Calculated properties

Q: What does r2SCAN give for Mg$_2$PdPt$_5$ intermetallic [Pbam, #55]?
A: The ε$_2$ at 0.5 eV excluding the intraband (Drude) term is 53, the ε$_2$ at 0.75 eV excluding the intraband (Drude) term is 40, the ε$_2$ at 1 eV excluding the intraband (Drude) term is 39, the ε$_2$ at 1.25 eV excluding the intraband (Drude) term is 32, the ε$_2$ at 1.5 eV excluding the intraband (Drude) term is 30 and the ε$_2$ at 2 eV excluding the intraband (Drude) term is 22.

Q: What does r2SCAN give for barium zirconium tungsten nitride (BaZrWN$_4$) [P2$_1$/m, #11]?
A: The calculated min. direct gap is 2.31 eV.

Q: What does r2SCAN give for Pd$_5$Au$_4$In intermetallic [P4/mmm, #123]?
A: The reflectivity at 450 nm is 54 %, the reflectivity at 550 nm is 60 %, the reflectivity at 633 nm is 65 % and the reflectivity at 650 nm is 65 %.

Q: What does r2SCAN give for aluminum tungsten oxide (Al$_2$WO$_6$) [P-31m, #162] (300 K)?
A: The 50% quantile of the κ$_L$-weighted phonon frequency distribution for a 100 nm grain size is 144 1/cm and the 90% quantile of the κ$_L$-weighted phonon frequency distribution for a 100 nm grain size is 444 1/cm.

Q: What does r²SCAN with HSE06 band edges give for $\mathrm{Sn_{Bi}}$ in bismuth gallium oxide (Bi$_3$Ga$_5$O$_{12}$) [Ia-3d, #230]?
A: The (+/−) transition level above the valence band is 2.39 eV and the (+/−) transition level below the conduction band is 2.02 eV.

Q: What does r²SCAN + spin-orbit coupling give for holes in CaSnO3 [Pnma]?
A: The Seebeck coefficient α for a doping density of 1e+18/cm³ at 300 K is 723 uV/K, the Seebeck coefficient α for a doping density of 1e+19/cm³ at 300 K is 525 uV/K, the Seebeck coefficient α for a doping density of 1e+20/cm³ at 300 K is 329 uV/K and the Seebeck coefficient α for a doping density of 1e+21/cm³ at 300 K is 147 uV/K.

Q: What does r²SCAN+rVV10 give for C10H7BrN2O2 [P-1]?
A: The C44 is 5.1 GPa, the C55 is 7.9 GPa, the C66 is 10.3 GPa, the C14 is -0.5 GPa, the C15 is 1.1 GPa and the C16 is -9.3 GPa.

Q: What does r²SCAN+rVV10 give for C$_{26}$H$_{26}$N$_2$O$_3$S [P1, #1]?
A: The number of 2p electrons per nitrogen atom in filled states is 2.8, the VBM-referenced center of mass of the occupied N 2p partial DOS is -5.86 eV, the number of 3p electrons per sulfur atom in filled states is 1.3 and the VBM-referenced center of mass of the occupied S 3p partial DOS is -6.82 eV.

Q: What does r2SCAN give for ZrTiSn intermetallic [P4/nmm, #129]?
A: The zirconium electric field gradient (V$_{zz}$) is -4.55 ×10²¹ V/m², the η of the EFG at Zr is 0.00, the size of the Zr NMR quadrupolar coupling C$_Q$ is 19.4 MHz, the highest-frequency Zr NQR line is 5.81 MHz, the titanium electric field gradient (V$_{zz}$) is -0.33 ×10²¹ V/m² and the η of the EFG at Ti is 0.00.

Task: estimate the r2SCAN result for Ba$_4$PdAu$_2$ intermetallic [C2/m, #12].
Answer: DOS at E$_F$ 0.60 per eV per atom

Q: What does r2SCAN give for V2PdGa [P4/mmm]?
A: The CIE L* is 77, the CIE 1976 a* coordinate is -2, the CIE 1976 b* coordinate is -1 and the CIELAB chroma C* is 2.

Task: estimate the r2SCAN result for C14 CaMg$_2$.
Answer: maximum phonon energy 35 meV